Simulation summary

With r2SCAN+rVV10, we obtain for PtTiMoS6 (P3m1) a unit cell volume (9 atoms) of 169.6 Å³ and a volume per atom of 18.85 Å³.
With r²SCAN, we obtain for In2Mg3Li3 (No. 160) a conventional cell volume (hexagonal axes, Z = 3) of 480.5 Å³.
Calculations on MgAuPd2 (No. 131) with PET-MAD-S 1.6 (machine-learned potential) yield a unit cell volume (Z = 4) of 256.3 Å³.
Calculations on AsIO4 (No. 15) with r2SCAN+D4 yield a unit cell volume of 371.8 Å³ and a number of atoms in the cell of 24.
With SevenNet-l3i5 (machine-learned potential), we obtain for V2Pt3Zn (P4/mmm) a conventional cell volume (6 atoms) of 86.38 Å³.
Calculations on Rb3PSe4 (I-43m) with BEEF-vdW yield a cell volume (Z = 2) of 592.9 Å³ and a volume per atom of 37.06 Å³.
Calculations on U2ON2 (P3m1) with r²SCAN yield a cell volume V (Z = 1) of 70.90 Å³ and a volume per atom of 14.18 Å³.
With PBE, we obtain for MoGd2O4N (No. 12) a unit cell volume (32 atoms) of 453.1 Å³.
With r2SCAN+D4, we obtain for ordered Ta0.4Nb0.6Te2 (No. 164) a volume of the conventional unit cell of 415.1 Å³ and a number of atoms in the cell of 15.
Calculations on zinc-blende ZnS (F-43m) with LDA yield a conventional cell volume (Z = 4) of 148.4 Å³.
Calculations on MgMo9Zn7Al18Ge (P1) with r²SCAN yield a conventional cell volume of 531.4 Å³ and a number of atoms in the cell of 36.
With r²SCAN, we obtain for Hg3Cd2STe4 (No. 8) a unit cell volume of 665.7 Å³, a number of atoms in the cell of 20 and a volume per atom of 33.29 Å³.
Calculations on Ta2FeCoPt4 (Cmmm) with PBEsol yield a unit cell volume (Z = 2) of 229.9 Å³.
Calculations on BiIrBa2O6 (No. 2) with HSEsol (remark: doubtful) yield a volume of the conventional unit cell of 148.0 Å³ and a number of formula units Z of 1.
With r2SCAN+rVV10, we obtain for As8Se3 (No. 166) a unit cell volume (hexagonal axes, Z = 3) of 748.1 Å³.
Calculations on CaCO3 (R32) with HSE06 yield a unit-cell volume (hexagonal axes) of 189.2 Å³ and a number of formula units Z of 3.